Computed values

compound, space group, theory, result
KLaTe₂, #166, r2SCAN+rVV10, unit-cell volume (hexagonal axes) 461.6 Å³; number of formula units Z 3
WOCl₄, #79, rVV10, unit cell volume 277.7 Å³; number of atoms in the cell 12
RuSb2Te, P-1, r2SCAN+rVV10, unit cell volume 402.2 Å³; number of formula units Z 4
AuPbAlAs2, Pmmm, PET-OMat-S (machine-learned potential), cell volume V 141.0 Å³; number of atoms in the cell 5